First-principles data

orthorhombic Zn2BeO3 [Imm2, No. 44], (100) facet, Zn2BeO3-terminated, with Zn2BeO3 beneath, from the bulk band edges by HSE06 => surface electron affinity 3.32 eV